| Crystal | Space group | Case | experiment | Functional | Remark | Result |
|---|---|---|---|---|---|---|
| BaNiF4 | Cmc21 | - | - | PBE | - | static dielectric constant 12.8 |
| TiMoZn₄ | #216 | - | - | PBEsol | - | phonon-limited resistivity at 300 K 41.8 μΩ cm |
| TaMo2 | P-3m1 | - | - | r2SCAN | - | mean Bader basin volume (Ta) 15.2 Å³; mean Bader basin volume (Mo) 16.9 Å³ |
| Y₂Ru₂O₇ | #227 | - | - | r2SCAN | - | field gradient Vzz (Y) -12.0 ×10²¹ V/m²; field gradient's asymmetry (Y) 0.07; field gradient Vzz (Ru) -15.7 ×10²¹ V/m²; field gradient's asymmetry (Ru) 0.04; quadrupole coupling size (Ru) 175 MHz; highest NQR line (Ru) 52.5 MHz |
| PbY2Br2 | R-3m | - | - | r2SCAN+rVV10 | - | volume 31.3 Å³ per atom |
| Co2MnS4 | Imma | - | - | r2SCAN | - | field gradient Vzz (Mn) 0.71 ×10²¹ V/m²; field gradient's asymmetry (Mn) 0.38; quadrupole coupling size (Mn) 5.64 MHz; highest NQR line (Mn) 1.65 MHz |
| NASICON-type KHf₂(PO₄)₃ | - | - | - | r2SCAN | without LO-TO splitting | highest zone-center phonon 1228 cm⁻¹ |
| Ag₂TeI₄ | #87 | +0.8% equibiaxial strain in (100) | - | GFN1-xTB (tight binding) | - | lowest optical phonon at the zone centre (negative if imaginary) 37.19 cm⁻¹ |
| Sr₃B₆O₁₁F₂ | #4 | sulfur atom occupying a fluorine lattice site (S_F), site 2a: 0.37 0.92 0.39 | - | HSE06 | - | transition level above valence band (0/-1) 2.85 eV; transition level below conduction band (0/-1) 4.39 eV |
| HgSc₄As₄Se | #160 | -1.5% [11-20] uniaxial strain | - | PBEsol | - | energy relative to the unstrained cell 0.423 meV/atom; uniaxial stress, positive in tension -0.337 GPa |
| CrF3 | Pm-3m | - | CrF3 (R-3c): density = 3.8 g/cm³ (288 to 298 K) | r2SCAN+U | - | energy above hull 34 meV/atom; density 3.27 g/cm³ |
| C₁₈H₁₄N₄ | #2 | - | - | r2SCAN+rVV10 | - | energy above hull 253 meV/atom; cohesive energy 5.22 eV/atom; density 1.39 g/cm³ |